KAlS2 (Ama2) by HSE06 => density 1.777 g cm⁻³, nearest-neighbor distance averaged over all atoms 2.481 Å, a 5.791 Å, b-axis lattice constant 12.26 Å, lattice parameter c 6.857 Å, K–neighbour distance averaged over the 12 closest atoms 3.735 Å